First-principles data

| compound | space group | theory | result |
|---|---|---|---|
| Pd₄Au₃Al intermetallic | I4/mmm, No. 139 | DFT (r2SCAN) | cell volume (Z = 2) 250.9 Å³ |
| InGaPAs | R3m, No. 160 | GFN1-xTB (tight binding) | cell volume (hexagonal axes) 293.1 Å³; number of formula units Z 3 |